Computed values

Within rVV10, SbAsTeSe$_2$ (Cm) is found to have a highest zone-centre vibration of the computed cell of 211.7 cm⁻¹ and an energy of mixing from SbAsTe3 and SbAsSe3 in the C2/m structure of -4.630 meV/atom. AlZr$_4$C$_2$S (P-6m2) was studied in DFT-r2SCAN, where its resistivity rise at 300 K equals 0.39 % per K, its resistivity at 77 K equals 3.5 μΩ cm, its resistivity of 8nm wire along best of three axes at 300 K equals 39 μΩ cm, its current weighted mean free path at 300 K equals 12 nm, its Drude lifetime at 300 K equals 21 fs and its electronic thermal conductivity by Wiedemann Franz at 300 K equals 27 W/(m K). Within r2SCAN+rVV10, BaLa5Bi6 (C2/m) is found to have an elastic constant (C44) of 36.5 GPa, an elastic constant (C55) of 36.1 GPa, an elastic constant (C66) of 24.3 GPa, an elastic constant (C15) of -17.1 GPa, an elastic constant (C25) of 17.6 GPa and an elastic constant (C35) of 0.0 GPa. VHgTlO$_5$ (C2/c) was studied in r2SCAN + spin-orbit coupling, where its r2SCAN gap with the coupling equals 1.47 eV. Cs$_2$NiN$_4$O$_{12}$ (P-1) was studied in r2SCAN+U and HSE06, where its electronic permittivity equals 2.30, its ionic permittivity equals 2.57, its refractive index equals 1.52, its birefringence equals 0.056, its reflectance below the gap equals 0.042 and its electronic polarisability equals 21.9 Å³ per formula unit. rhombohedral C60 polymer (carbon) was studied in HSE06+D3, where its calculated band gap equals 1.38 eV. When C (diamond, Fd-3m) is measured, the band gap is 5.5 eV (300 K). PuK$_2$RbBr$_6$ (P2$_1$/c) was studied in r2SCAN+rVV10, where its distance to the next valence band of its spin equals 0.00 eV and its distance to the valence top of the other spin equals 1.85 eV. A two-dimensional crystal of Pt$_3$MnO$_8$ (R-3m) (1 layer) was studied in DFT (LDA) (remark: not the ground state), where its cleavage energy equals 0.18 J/m2. Within PET-MAD-S 1.6 (machine-learned potential), MgZnO2 (C2/m) (at 5 GPa) is found to have a volume of 9.3 Å³/atom. Within MACE-MPA-0 (machine-learned potential), a (10-10)-oriented Al$_3$Cu$_3$Ni$_2$ surface (P-62m) (16.8 Å film) is found to have a surface energy of 1.77 J/m2. Within a model fitted to full electron-phonon transport (PBEsol, on bands fitted to HSE06's), wurtzite beryllium oxide (carriers: electrons) is found to have a best power factor with electrons, as a mean over directions, by a model fitted to full matrix elements of 29 μW/(cm K²). SnBa$_2$CsS$_4$ (Cmcm) was studied in r2SCAN+rVV10, where its field gradient Vzz (Cs) equals 1.68 ×10²¹ V/m², its field gradient's asymmetry (Cs) equals 0.12, its quadrupole coupling size (Cs) equals 0.139 MHz, its highest NQR line (Cs) equals 0.030 MHz, its field gradient Vzz (Ba) equals -5.61 ×10²¹ V/m² and its field gradient's asymmetry (Ba) equals 0.92.